Computed values

When AgBiS2 (R-3m) is calculated with r2SCAN+D4, the total magnetic moment is 0.00 μB per formula unit. When KRhS3V (P2_1/m) is calculated with r²SCAN, the total magnetic moment per formula unit is 0.00 μB. When Li2TeCl6 (P-31m) is calculated with r²SCAN, the net moment is 0.00 μB per formula unit. We ran r2SCAN+rVV10 on IrNaSe2 (R-3m) and found that its total spin moment per formula unit is 0.00 μB.